- Mn9Zn2O13 (No. 2): r²SCAN+U ∂E_g/∂p -2.4 meV/GPa, computed ∂E_g/∂(ln V) 0.22 eV, d ln M/d ln V 0.10, bulk modulus −V(∂P/∂V) 94.9 GPa
- SmCoB5O10 (P21/c): r²SCAN+U (remark: 4f levels left out; 4f moments left out) ∂E_g/∂p -7.6 meV/GPa, computed ∂E_g/∂(ln V) 1.21 eV, computed a_V (lowest direct gap) 1.14 eV, d ln M/d ln V -0.01, bulk modulus −V(∂P/∂V) 160 GPa
- ordered Hg0.75Cd0.25S (No. 31): r²SCAN+rVV10 ∂E_g/∂p 25.6 meV/GPa, computed ∂E_g/∂(ln V) -1.58 eV, computed a_V (lowest direct gap) -1.58 eV, bulk modulus −V(∂P/∂V) 61.9 GPa
- CaB2S3O13 (No. 11): DFT-r2SCAN ∂E_g/∂p 106 meV/GPa, computed ∂E_g/∂(ln V) -4.14 eV, computed a_V (lowest direct gap) -4.57 eV, bulk modulus −V(∂P/∂V) 39.1 GPa